{"formula": "FeCu₇", "sg": "Fm3̄m", "xc": "GGA-PBEsol", "remark": "another spin order may be lower", "net moment per formula unit [μB]": 2.53}
{"formula": "ZrMoGa3", "sg": "C2", "xc": "r²SCAN", "total spin moment [μB/formula unit]": 0.00}